Simulation summary

compound, symmetry, theory, "share of the positive part of the expansion at 300 K that modes with a negative Grüneisen parameter cancel, by PBEsol [%]"
NaAgTe, P4/nmm, DFT (PBEsol), 0.0